Simulation summary

We ran r2SCAN+rVV10 on rhombohedral Sn2AsSe (space group #166) and found that its reflectance (450 nm) is 65 %, its reflectance (550 nm) is 74 %, its reflectance (633 nm) is 69 % and its reflectance (650 nm) is 68 %.